Calculations on Sc4TiCu5 [P4/mmm] with r2SCAN yield an energy above the convex hull of 24 meV per atom, an E_coh of 4.25 eV per atom, a N(EF) of 0.63 per eV per atom, a band value of the electronic specific heat coefficient of 14.9 mJ/(mol K²) and a ρ of 5.52 g/cm^3.
Calculations on C2H10Li2N2O8S2 [C2/c, No. 15] with r2SCAN+rVV10 yield an entropy of lattice vibrations at 50 K of 23 J/(mol K), an entropy of lattice vibrations at 100 K of 81 J/(mol K), an entropy of lattice vibrations at 200 K of 192 J/(mol K), an entropy of lattice vibrations at 298 K of 289 J/(mol K), an entropy of lattice vibrations at 600 K of 536 J/(mol K) and an entropy of lattice vibrations at 1000 K of 777 J/(mol K).
Calculations on Al2CS [P-4m2, No. 115] with PET-OMAD-S (machine-learned potential) yield a lowest q = 0 optical phonon frequency ν_opt (minus sign if imaginary) of 211.4 cm^-1, an average linear CTE at room temperature of 5.400 ×10⁻⁶ K⁻¹, a basal-plane linear expansion coefficient α⊥ at room temperature of -0.078 ×10⁻⁶ K⁻¹, a linear thermal expansivity along c at room temperature of 16.36 ×10⁻⁶ K⁻¹, a mean Gruneisen parameter ⟨γ⟩ (300 K) of 0.905 and a molar heat capacity at constant pressure and 300 K of 74.44 J/(mol K).
With r2SCAN, we obtain for LaTiTeO6 [P312, No. 149] an energy above the convex hull of 112 meV per atom, an E_coh of 5.65 eV per atom, a N(EF) of 0.18 per eV per atom, a band value of the electronic specific heat coefficient of 3.69 mJ/(mol K²), a ρ of 5.44 g/cm^3 and an E_form (SOC) of -2.540 eV per atom.
With r2SCAN, we obtain for CrNb2Te4 [C2/m, No. 12] an energy above the convex hull of 15 meV per atom, an E_coh of 4.14 eV per atom, a N(EF) of 0.30 per eV per atom, a band value of the electronic specific heat coefficient of 4.97 mJ/(mol K²), a ρ of 7.26 g/cm^3 and an E_form (SOC) of -0.504 eV per atom.
Calculations on VCo3Be2 [P-3m1, No. 164] (double counting: fixed, bands: r2scan, kelvin: 600) with r2SCAN+DMFT at 600 K with a fixed double counting yield a spectral weight on magnetic ions normalised to the total at the poorer edge of the DMFT energy gap, assigned 0 if there is no gap or a broad band sets it of 0.00 % and an electronic heat capacity coefficient by DMFT of 3.0 mJ/(mol K²).
Calculations on Th3Au3Pb4 [I-43d, No. 220] with r2SCAN yield an energy above the convex hull of 0.0 meV per atom, an E_coh of 4.54 eV per atom, a N(EF) of 0.79 per eV per atom, a band value of the electronic specific heat coefficient of 18.6 mJ/(mol K²), a ρ of 13.23 g/cm^3 and an E_form (SOC) of -0.635 eV per atom.
With r2SCAN, we obtain for Sr2MgZn2 [Immm] an energy above the convex hull of 16 meV per atom, an E_coh of 1.82 eV per atom, a N(EF) of 0.51 per eV per atom, a band value of the electronic specific heat coefficient of 6.00 mJ/(mol K²) and a ρ of 3.80 g/cm^3.
Calculations on Ba2NiZrS5 [Cmc2_1, No. 36] with r2SCAN+rVV10 yield an entropy of lattice vibrations at 50 K of 36.9 J/(mol K), an entropy of lattice vibrations at 100 K of 105.3 J/(mol K), an entropy of lattice vibrations at 200 K of 219.6 J/(mol K), an entropy of lattice vibrations at 298 K of 299.7 J/(mol K), an entropy of lattice vibrations at 600 K of 450.9 J/(mol K) and an entropy of lattice vibrations at 1000 K of 564.3 J/(mol K).
With PBEsol, we obtain for Ti6InPb [Pm-3, No. 200] a lowest q = 0 optical phonon frequency ν_opt (minus sign if imaginary) of 83.43 cm^-1, an average linear CTE at room temperature of 10.11 ×10⁻⁶ K⁻¹, a mean Gruneisen parameter ⟨γ⟩ (300 K) of 1.555, a molar heat capacity at constant pressure and 300 K of 198.56 J/(mol K) and an entropy at 298.15 K of 265.84 J/(mol K).
Calculations on Nd6C3F2 [C2/m, No. 12] (element: F) with r2SCAN, harmonic, at constant volume yield a harmonic heat capacity at 298 K by r2SCAN of 249 J/(mol K).
With r2SCAN, we obtain for ZrZnInAl [Pmmm, No. 47] an energy above the convex hull of 31 meV per atom, an E_coh of 3.70 eV per atom, a N(EF) of 0.24 per eV per atom, a band value of the electronic specific heat coefficient of 2.24 mJ/(mol K²) and a ρ of 6.76 g/cm^3.
Calculations on CoPtB [Fdd2, No. 43] with r2SCAN yield an energy above the convex hull of 111 meV per atom, an E_coh of 5.68 eV per atom, a N(EF) of 0.51 per eV per atom, a band value of the electronic specific heat coefficient of 3.63 mJ/(mol K²), a ρ of 13.36 g/cm^3 and an E_form (SOC) of -0.131 eV per atom.
With r2SCAN, we obtain for CaLaCo4B4 [P4/mmm, No. 123] an energy above the convex hull of 3 meV per atom, an E_coh of 5.36 eV per atom, a N(EF) of 0.35 per eV per atom, a band value of the electronic specific heat coefficient of 8.2 mJ/(mol K²) and a ρ of 5.95 g/cm^3.
With r2SCAN, harmonic, at constant volume, we obtain for Pt7Al3O6 [P-3m1, No. 164] a harmonic heat capacity at 298 K by r2SCAN of 302 J/(mol K).
With r2SCAN, we obtain for IrPt3Zn4 [P4/mmm] an energy above the convex hull of 28 meV per atom, an E_coh of 4.26 eV per atom, a N(EF) of 0.30 per eV per atom, a band value of the electronic specific heat coefficient of 5.68 mJ/(mol K²), a ρ of 15.36 g/cm^3 and an E_form (SOC) of -0.479 eV per atom.